DFT results

Ti$_{2}$CoAl$_{3}$ intermetallic (R-3m, rhombohedral), at 8 GPa by LDA -> volume per atom 13.4 Å³/atom